First-principles data

formula; symmetry; system; theory; result
RuIn₂; P4/mmm; -; PBEsol+DMFT; "largest paramagnetic-state d-shell local moment at long times 0.093 μ_B; maximum instantaneous local moment of a d shell 1.454 μ_B; m*/m_band 1.138"
Pt₂Pd₂Co₅; C2/m; -; PBEsol+DMFT; "largest paramagnetic-state d-shell local moment at long times 1.322 μ_B; maximum instantaneous local moment of a d shell 1.804 μ_B; m*/m_band 3.057"
WVO₄; Pmn2₁; -; PBEsol+DMFT; "largest paramagnetic-state d-shell local moment at long times 1.823 μ_B; maximum instantaneous local moment of a d shell 2.170 μ_B"
Sc₃HfCo₄; Pmmm; -0.75% biaxial strain in the (001) plane; PBEsol+DMFT; "largest paramagnetic-state d-shell local moment at long times 0.262 μ_B; maximum instantaneous local moment of a d shell 1.422 μ_B; m*/m_band 1.497"